First-principles data

When CrSb2F12 (#2) is calculated with r2SCAN+U+rVV10, the in-plane hole mass is 16 m0, the valence band DOS mass is 15 m0, the Nv at 300 K is 1.5e+21 cm^-3 and the separation of the two highest valence bands in the VBM spin channel is 1.04 eV. We ran r2SCAN+U+rVV10 on krautite (MnHAsO4·H2O) and found that its in-plane hole mass is 1.9 m0, its valence band DOS mass is 4.5 m0, its Nv at 300 K is 2.4e+20 cm^-3, its separation of the two highest valence bands in the VBM spin channel is 0.00 eV and its energy separation between the spin-up and spin-down valence-band maxima is 0.05 eV.